Simulation summary

Formula & Space group & Theory & Result \\
\hline
orthorhombic Sn$_3$Rh$_5$ & Pbam, #55 & DFT (r2SCAN) & occupation n_4d per Rh atom 8.4; centre of gravity of the occupied Rh 4d states with respect to the Fermi energy -2.40 eV; occupation n_5s per Sn atom 1.3; centre of gravity of the occupied Sn 5s states with respect to the Fermi energy -8.40 eV; occupation n_5p per Sn atom 2.5; centre of gravity of the occupied Sn 5p states with respect to the Fermi energy -4.20 eV \\
monoclinic RuLaH$_5$ & P2$_1$/m, #11 & DFT (r2SCAN) & occupation n_5d per La atom 1.8; centre of gravity of the occupied La 5d states with respect to the Fermi energy -4.43 eV; occupation n_4f per La atom 0.2; centre of gravity of the occupied La 4f states with respect to the Fermi energy -3.18 eV; occupation n_4d per Ru atom 7.4; centre of gravity of the occupied Ru 4d states with respect to the Fermi energy -3.42 eV \\
orthorhombic Al$_4$BaO$_7$ & Pnma, #62 & DFT (r2SCAN) & occupation n_5p per Ba atom 5.9; DOS-weighted average of E − E$_{VBM}$ over occupied Ba 5p states -10.54 eV; occupation n_3p per Al atom 0.7; DOS-weighted average of E − E$_{VBM}$ over occupied Al 3p states -3.02 eV; occupation n_2p per O atom 5.3; DOS-weighted average of E − E$_{VBM}$ over occupied O 2p states -1.99 eV \\
SrLaAuO3 & Cmcm & DFT (r2SCAN) & occupation n_5d per La atom 1.3; DOS-weighted average of E − E$_{VBM}$ over occupied La 5d states -2.40 eV; occupation n_4f per La atom 0.2; DOS-weighted average of E − E$_{VBM}$ over occupied La 4f states -1.19 eV; occupation n_5d per Au atom 9.3; DOS-weighted average of E − E$_{VBM}$ over occupied Au 5d states -3.27 eV \\
orthorhombic Fe$_{14}$VSi & Cmmm, #65 & DFT (r2SCAN) & occupation n_3d per V atom 3.9; centre of gravity of the occupied V 3d states with respect to the Fermi energy -2.71 eV; occupation n_3d per Fe atom 6.8; centre of gravity of the occupied Fe 3d states with respect to the Fermi energy -2.47 eV; occupation n_3p per Si atom 3.4; centre of gravity of the occupied Si 3p states with respect to the Fermi energy -4.58 eV \\
Fe5Co6Al & Immm & DFT (r2SCAN) & occupation n_3d per Fe atom 6.6; centre of gravity of the occupied Fe 3d states with respect to the Fermi energy -3.49 eV; occupation n_3d per Co atom 7.8; centre of gravity of the occupied Co 3d states with respect to the Fermi energy -2.75 eV; occupation n_3p per Al atom 2.8; centre of gravity of the occupied Al 3p states with respect to the Fermi energy -4.12 eV \\
monoclinic C$_2$H$_4$K$_2$N$_2$O$_5$ & P2$_1$/c, #14 & r2SCAN+rVV10 & occupation n_2p per N atom 2.6; DOS-weighted average of E − E$_{VBM}$ over occupied N 2p states -5.50 eV; occupation n_1s per H atom 0.5; DOS-weighted average of E − E$_{VBM}$ over occupied H 1s states -6.69 eV \\
monoclinic In$_5$Au$_2$La$_4$ & P2/m, #10 & DFT (r2SCAN) & occupation n_5d per La atom 2.2; centre of gravity of the occupied La 5d states with respect to the Fermi energy -2.17 eV; occupation n_4f per La atom 0.2; centre of gravity of the occupied La 4f states with respect to the Fermi energy -1.50 eV; occupation n_5d per Au atom 9.5; centre of gravity of the occupied Au 5d states with respect to the Fermi energy -5.03 eV \\
tetragonal PtK$_2$RbO$_4$ & I$\bar{4}$m2, #119 & DFT (r2SCAN) & occupation n_4p per Rb atom 5.9; DOS-weighted average of E − E$_{VBM}$ over occupied Rb 4p states -9.62 eV; occupation n_3p per K atom 6.0; DOS-weighted average of E − E$_{VBM}$ over occupied K 3p states -12.81 eV; occupation n_5d per Pt atom 7.4; DOS-weighted average of E − E$_{VBM}$ over occupied Pt 5d states -4.49 eV \\
monoclinic MnZn$_2$TeO$_6$ & C2/c, #15 & r2SCAN+U & occupation n_5p per Te atom 1.2; DOS-weighted average of E − E$_{VBM}$ over occupied Te 5p states -6.97 eV; occupation n_2p per O atom 5.2; DOS-weighted average of E − E$_{VBM}$ over occupied O 2p states -4.10 eV \\
orthorhombic RuEuO$_4$ & Pbcn, #60 & DFT (r2SCAN) & occupation n_2p per O atom 4.8; DOS-weighted average of E − E$_{VBM}$ over occupied O 2p states -3.19 eV \\
hexagonal Sn$_4$Rh$_6$B & P6$_3$/mmc, #194 & DFT (r2SCAN) & occupation n_2p per B atom 2.3; centre of gravity of the occupied B 2p states with respect to the Fermi energy -5.14 eV \\
Ti4Sn(PO4)6 & R-3 & DFT (r2SCAN) & occupation n_3d per Ti atom 1.9; DOS-weighted average of E − E$_{VBM}$ over occupied Ti 3d states -4.25 eV; occupation n_5s per Sn atom 1.9; DOS-weighted average of E − E$_{VBM}$ over occupied Sn 5s states -3.10 eV; occupation n_5p per Sn atom 0.8; DOS-weighted average of E − E$_{VBM}$ over occupied Sn 5p states -3.90 eV \\
monoclinic Sc$_2$BaSi$_3$O$_{10}$ & P2$_1$/m, #11 & DFT (r2SCAN) & occupation n_5p per Ba atom 5.9; DOS-weighted average of E − E$_{VBM}$ over occupied Ba 5p states -10.12 eV; occupation n_3d per Sc atom 1.1; DOS-weighted average of E − E$_{VBM}$ over occupied Sc 3d states -2.71 eV; occupation n_3p per Si atom 0.9; DOS-weighted average of E − E$_{VBM}$ over occupied Si 3p states -4.09 eV \\
triclinic AgSr$_2$F$_6$ & P$\bar{1}$, #2 & DFT (r2SCAN) & occupation n_4d per Ag atom 9.3; DOS-weighted average of E − E$_{VBM}$ over occupied Ag 4d states -2.11 eV; occupation n_2p per F atom 5.7; DOS-weighted average of E − E$_{VBM}$ over occupied F 2p states -2.34 eV \\
trigonal Ru$_2$Ni$_2$La$_3$P$_4$ & P$\bar{3}$m1, #164 & DFT (r2SCAN) & occupation n_4d per Ru atom 7.4; centre of gravity of the occupied Ru 4d states with respect to the Fermi energy -2.69 eV; occupation n_3p per P atom 3.6; centre of gravity of the occupied P 3p states with respect to the Fermi energy -3.92 eV \\
C16H12FIO3S & P-1 & r2SCAN+rVV10 & occupation n_3p per S atom 1.6; DOS-weighted average of E − E$_{VBM}$ over occupied S 3p states -7.42 eV; occupation n_5p per I atom 5.0; DOS-weighted average of E − E$_{VBM}$ over occupied I 5p states -1.67 eV; occupation n_2p per F atom 5.2; DOS-weighted average of E − E$_{VBM}$ over occupied F 2p states -6.10 eV \\
orthorhombic Zr$_2$MnNa$_5$F$_{15}$ & Cmcm, #63 & r2SCAN+U & occupation n_3d per Mn atom 5.1; DOS-weighted average of E − E$_{VBM}$ over occupied Mn 3d states -1.77 eV; occupation n_4d per Zr atom 1.5; DOS-weighted average of E − E$_{VBM}$ over occupied Zr 4d states -5.55 eV; occupation n_2p per F atom 5.7; DOS-weighted average of E − E$_{VBM}$ over occupied F 2p states -4.34 eV \\
triclinic Sn$_2$In$_2$Ag$_5$ & P$\bar{1}$, #2 & DFT (r2SCAN) & occupation n_5s per Sn atom 1.6; centre of gravity of the occupied Sn 5s states with respect to the Fermi energy -7.09 eV; occupation n_5p per Sn atom 2.7; centre of gravity of the occupied Sn 5p states with respect to the Fermi energy -3.41 eV \\
tetragonal Al$_4$PtGe & P4/mmm, #123 & DFT (r2SCAN) & occupation n_4p per Ge atom 3.2; centre of gravity of the occupied Ge 4p states with respect to the Fermi energy -4.26 eV \\
triclinic C$_{11}$H$_{16}$O$_5$ & P$\bar{1}$, #2 & r2SCAN+rVV10 & occupation n_2p per C atom 2.7; DOS-weighted average of E − E$_{VBM}$ over occupied C 2p states -4.88 eV; occupation n_1s per H atom 0.7; DOS-weighted average of E − E$_{VBM}$ over occupied H 1s states -5.16 eV; occupation n_2p per O atom 4.6; DOS-weighted average of E − E$_{VBM}$ over occupied O 2p states -4.24 eV \\
Rb2B2S5 & Pnma & r2SCAN+rVV10 & occupation n_4p per Rb atom 6.0; DOS-weighted average of E − E$_{VBM}$ over occupied Rb 4p states -9.97 eV; occupation n_2p per B atom 2.3; occupation n_3p per S atom 4.5; DOS-weighted average of E − E$_{VBM}$ over occupied S 3p states -2.45 eV \\
cubic OsYRb$_2$O$_6$ & Fm$\bar{3}$m, #225 & DFT (r2SCAN) & occupation n_4p per Rb atom 5.9; centre of gravity of the occupied Rb 4p states with respect to the Fermi energy -10.05 eV; occupation n_4d per Y atom 1.3; centre of gravity of the occupied Y 4d states with respect to the Fermi energy -4.07 eV; occupation n_5d per Os atom 4.8; centre of gravity of the occupied Os 5d states with respect to the Fermi energy -6.32 eV \\
CaAg4In4 & I4/m & DFT (r2SCAN) & occupation n_4d per Ag atom 9.8; centre of gravity of the occupied Ag 4d states with respect to the Fermi energy -5.07 eV; occupation n_5s per In atom 1.4; centre of gravity of the occupied In 5s states with respect to the Fermi energy -5.09 eV; occupation n_5p per In atom 2.2; centre of gravity of the occupied In 5p states with respect to the Fermi energy -2.98 eV \\